DFT results

r²SCAN+rVV10 run on Na2ZnGeBr6 in R3 finished: splitting of the top two valence bands = 0.85 eV
DFT-r2SCAN run on Tl2Sr3O6 in Pbam finished: splitting of the top two valence bands = 0.02 eV
r²SCAN+rVV10 run on Cs2K2OBr2 in I4/mmm finished: splitting of the top two valence bands = 0.00 eV
r²SCAN+rVV10 run on C18H8B2N4O4 in P-1 finished: splitting of the top two valence bands = 0.07 eV
r²SCAN+rVV10 run on K2Mg2SbP in P4mm finished: splitting of the top two valence bands = 0.00 eV
r²SCAN+rVV10 run on CaYAuTe3 in Cmcm finished: splitting of the top two valence bands = 0.00 eV
r²SCAN+rVV10 run on Cs2RbInBi2 in Ibam finished: splitting of the top two valence bands = 0.01 eV
DFT-r2SCAN run on BiScO3 in C2/m finished: splitting of the top two valence bands = 0.51 eV
r²SCAN+rVV10 run on C6H16Cl6HfN2S2 in P21/c finished: splitting of the top two valence bands = 0.00 eV
r²SCAN+rVV10 run on C30H24Cl2N8O2 in P-1 finished: splitting of the top two valence bands = 0.00 eV
r²SCAN+rVV10 run on KPb2YBr8 in P2/m finished: splitting of the top two valence bands = 0.03 eV
r²SCAN+rVV10 run on C10H22MgN4O16P4 in P-1 finished: splitting of the top two valence bands = 0.00 eV